Ni2Pd5 in C2/c, #15 by r²SCAN => minimum Ni–Pd interatomic distance 2.57 Å
Li3In in Fm-3m, #225, at 3 GPa by HSEsol => mean atomic volume 16.3 Å^3/atom
VFe4Sn in F-43m, #216 by r²SCAN => unscreened free-electron (Drude) plasma energy 2.31 eV, lowest plasmon excitation energy 15.67 eV, plasmonic quality factor −ε1/ε2 at 633 nm 0.20, αs (opaque sample) 39 %, VLT (10 nm film) 19 %, average interband contribution to Im(ε) in the 800–2500 nm range 46
Cr3C2 in Pnma, #62 by r²SCAN => C11 437 GPa, C12 106 GPa, C13 154 GPa, C22 555 GPa, C23 105 GPa, C33 439 GPa
CaGa2O4 in P21/c, interstitial H by HSE => transition level (+1/-1) above Ev 4.15 eV, transition level (+1/-1) below Ec 0.74 eV
AgZrZn2 in P4/mmm, #123 by HSE => calculated VBM–CBM gap 0.00 eV
TiCl2 in R3m, #160, 2D form, 1 layer by r2SCAN+D3(BJ) => cleavage energy 0.32 J m-2
Ge2Si3C2 in R3m, #160 by MACE-MPA-0 (machine-learned potential) => lowest optical phonon frequency at Γ (imaginary shown as negative) 46.22 cm^-1